First-principles data

According to r²SCAN shifted to the HSE06 gap, trigonal SrAg$_{2}$S$_{2}$ in P$\bar{3}$m1, no. 164 has a n$_{∞}$ of 2.44, an ε$_{∞}$ of 5.96, a refractive index at a wavelength of 589 nm of 2.69, a long-wavelength Δn of 0.024, a birefringence value (Δn) at λ = 589 nm of 0.118 and a direct absorption edge (α = 1 μm⁻¹) of 1.90 eV.

According to DFT-HSE06, orthorhombic Ni$_{3}$Pt in Cmcm, no. 63 has a calculated bandgap energy of 0.00 eV.

At the DFT-HSE06 level, an Y self-interstitial (Y$_{i}$) in tetragonal YNbO$_{4}$ in I4$_{1}$/a, no. 88 shows a (3+/2+) charge transition level above the VBM of 3.33 eV and a (3+/2+) charge transition level below the CBM of 2.12 eV.

According to r²SCAN+rVV10, the cubic SiC$_{2}$N$_{4}$(110)/cubic Cu$_{3}$VS$_{4}$(110) interface has a work of interfacial separation of 0.14 J/m², a shortest nearest-neighbour distance across the interface of 1.90 angstrom and a dipole-induced potential shift at the interface of 0.14 eV.

At the DFT-r2SCAN level, scheelite-type GdVO$_{4}$ (at 300 K) shows a cubic force at classical thermal amplitudes (% of harmonic) of 14, a percentage share of four-phonon interactions in the scattering of heat-conducting phonons of 3 and a Wigner coherence term as a percentage of total κ$_{L}$ of 5.

At the HSE06+SOC level, orthorhombic Cu$_{2}$SiTe$_{2}$Se in Cmc2$_{1}$, no. 36 shows an intrinsic S at 600 K of -219 μV/K and an intrinsic S at 900 K of -129 μV/K.

According to DFT-HSE06, a neutral Ge self-interstitial (Ge$_{i}$) in triclinic ordered Cd$_{2}$Sn$_{2.5}$Ge$_{0.5}$O$_{8}$ in P$\bar{1}$, no. 2 (26-atom cell, from the pure elements) has a formation enthalpy of 1.18 eV.

At the SG4 level, Mg4Ta4FeRu3Ni4 in P-43m shows a calculated bandgap energy of 0.00 eV.